{"formula": "orthorhombic Al1 F6 Mn1 Tl1", "sg": "Imma", "xc": "r²SCAN+U", "average manganese spin moment with its induced spin polarisation included [Bohr magnetons]": 5}
{"formula": "SnIrO4", "sg": "Cmmm", "xc": "DFT-r2SCAN", "average iridium spin moment with its induced spin polarisation included [Bohr magnetons]": 0.91}